DFT results

formula; symmetry; method; linear specific heat coefficient γ [mJ/(mol K²)]
Ni2Te; P6_3/mmc; PBEsol+DMFT; 8.598